In3CrNb2Hf6 (Cmmm, no. 65) was studied in LDA (VWN) (remark: doubtful: it includes the strain energy of another functional's geometry), where its mixing enthalpy with respect to P4/mmm Hf2CrIn and P4/mmm Hf2NbIn equals 16.16 meV per atom.